DFT results

At the PBE+D3(BJ) level, Td-WSe2 (space group Pmn21) shows a conventional cell volume (Z = 4) of 244.3 Å³ and a volume per atom of 20.36 Å³.
According to DFT (r2SCAN), ZrSiC2 (space group P3m1) has a unit cell volume (4 atoms) of 53.46 Å³.
At the DFT (r2SCAN) level, InPd2KTe4 (space group I-42m) shows a cell volume (16 atoms) of 497.3 Å³.
According to LAK, NbTaK2O6 (space group Amm2) has a volume of the conventional unit cell (20 atoms) of 263.6 Å³ and a volume per atom of 13.18 Å³.
According to MS2, GaK2H5 (space group P4/mmm) has a cell volume of 122.8 Å³ and a number of formula units Z of 1.
At the SCAN+rVV10 level, ZnRh2Hf (space group Fm-3m) shows a conventional cell volume (Z = 4) of 235.3 Å³.
According to DFT (r2SCAN), Na4ZnGa12P10 (space group I-43m) has a cell volume V of 1078 Å³, a number of atoms in the cell of 54 and a volume per atom of 19.97 Å³.
According to DFT (PBEsol), GaAl (space group Amm2) has a volume of the unit cell (12 atoms) of 210.0 Å³.
According to PET-OMat-S+D3(BJ) (machine-learned potential), Te2PtS6 (space group C2/m) has a unit cell volume of 409.4 Å³ and a number of atoms in the cell of 18.
According to r²SCAN+rVV10, Al3Bi5Br12 (space group R-3c) has a volume of the unit cell (hexagonal axes, 120 atoms) of 4020 Å³.
According to MACE-MPA-0 (machine-learned potential), La2Ir2Ni (space group Immm) has a unit cell volume of 212.7 Å³, a number of formula units Z of 2 and a volume per atom of 21.27 Å³.
At the DFT (PBEsol) level, TaNbN2 (space group P4/mmm) shows a volume of the unit cell (4 atoms) of 41.86 Å³.
At the DFT (PBE) level, TiMo (space group Cmmm) shows a conventional cell volume (Z = 2) of 64.33 Å³ and a volume per atom of 16.08 Å³.
According to r²SCAN+U, Ti2Cr2O7 (space group P2_1/c) has a conventional cell volume of 450.1 Å³ and a number of formula units Z of 4.
At the DFT (r2SCAN) level, RuN6C2 (space group Fmm2) shows a unit cell volume (Z = 4) of 599.0 Å³ and a volume per atom of 16.64 Å³.
At the r²SCAN+rVV10 level, MoInB (space group Cmcm) shows a volume of the unit cell of 177.5 Å³ and a number of formula units Z of 4.